First-principles data

DFT-PBEsol gives LaWN3 (space group R3c) (temperature: 300, grain: 20) a lattice thermal conductivity in its best direction at 300 K by the Boltzmann equation in PBEsol of 6.43 W/(m K), a mean lattice thermal conductivity with one isotope of each element at 300 K by the Boltzmann equation in PBEsol of 6.40 W/(m K), a share of the heat-carrying phonons' scattering that is by four-phonon collisions at 300 K by the Boltzmann equation in PBEsol of 5.6 %, a free path beyond which half of the heat is carried at 300 K by the Boltzmann equation in PBEsol of 10.2 nm, a lattice thermal conductivity along a at 300 K by the Boltzmann equation in PBEsol of 6.43 W/(m K) and a lattice thermal conductivity along b at 300 K by the Boltzmann equation in PBEsol of 6.43 W/(m K).
Boltzmann equation in r2SCAN+rVV10 gives tungstenite (tungsten disulfide) (space group P6$_{3}$/mmc) a share of the lattice thermal conductivity that is tunnelling between modes at 300 K by the Boltzmann equation in r2SCAN of 0.02 %, a ratio of the best direction's lattice thermal conductivity to the worst's at 300 K by the Boltzmann equation in r2SCAN of 51.48, a mean width of the phonons, as a share of their frequency, at 300 K by the Boltzmann equation in r2SCAN of 0.13 %, a mean lattice thermal conductivity at 300 K by the Boltzmann equation in r2SCAN of 135.60 W/(m K) and a mean lattice thermal conductivity in r2SCAN with dispersion forces at 300 K in grains of 20 nm of 9.02 W/(m K). In experiments on it, the thermal conductivity is 53 W/(m K) (bilayer).